Calculations on hexagonal LaRhGa (P-62m) with DFT-PBEsol yield a cell volume V of 180.3 Å³ and a number of atoms in the cell of 9. With r²SCAN+rVV10, we obtain for monoclinic BaBi$_3$ (C2/m) a unit-cell volume of 595.8 Å³, a number of atoms in the cell of 16 and a volume per atom of 37.24 Å³. With r²SCAN+rVV10, we obtain for rhombohedral La$_7$TeI$_{12}$ (R-3) a cell volume (hexagonal axes, Z = 3) of 2455 Å³ and a volume per atom of 40.92 Å³. Calculations on cubic Sc$_4$NiCu (F-43m) with DFT-r2SCAN yield a volume of the conventional unit cell (96 atoms) of 1819 Å³ and a volume per atom of 18.95 Å³.